With r2SCAN, we obtain for AgCu4Ho (F-43m) an optical absorption per unit volume of a small spherical particle in water between 400 and 700 nm of 21 μm²/μm³ and an optical absorption per unit volume of a small spherical particle in water between 700 and 1350 nm of 7.3 μm²/μm³.
Calculations on Rh8In (I4/mmm) with r2SCAN yield an optical absorption per unit volume of a small spherical particle in water between 400 and 700 nm of 8.7 μm²/μm³ and an optical absorption per unit volume of a small spherical particle in water between 700 and 1350 nm of 1.9 μm²/μm³.
With r2SCAN, we obtain for AuRhV2 (P4/mmm) an optical absorption per unit volume of a small spherical particle in water between 400 and 700 nm of 10 μm²/μm³ and an optical absorption per unit volume of a small spherical particle in water between 700 and 1350 nm of 4.1 μm²/μm³.
With r2SCAN, we obtain for La2PRh6 (Fm-3m) an optical absorption per unit volume of a small spherical particle in water between 400 and 700 nm of 14 μm²/μm³ and an optical absorption per unit volume of a small spherical particle in water between 700 and 1350 nm of 5.9 μm²/μm³.
Calculations on La2MgZn3 (P-3m1) with r2SCAN yield an optical absorption per unit volume of a small spherical particle in water between 400 and 700 nm of 20 μm²/μm³ and an optical absorption per unit volume of a small spherical particle in water between 700 and 1350 nm of 4.3 μm²/μm³.
With r2SCAN, we obtain for Ag5GaMg (P4/mmm) an optical absorption per unit volume of a small spherical particle in water between 400 and 700 nm of 18 μm²/μm³ and an optical absorption per unit volume of a small spherical particle in water between 700 and 1350 nm of 1.9 μm²/μm³.
With r2SCAN, we obtain for TaFeCoAl (F-43m) an optical absorption per unit volume of a small spherical particle in water between 400 and 700 nm of 7.8 μm²/μm³ and an optical absorption per unit volume of a small spherical particle in water between 700 and 1350 nm of 4.7 μm²/μm³.
With r2SCAN, we obtain for Mg3CoRh2Sn3 (P-62m) an optical absorption per unit volume of a small spherical particle in water between 400 and 700 nm of 18 μm²/μm³ and an optical absorption per unit volume of a small spherical particle in water between 700 and 1350 nm of 4.8 μm²/μm³.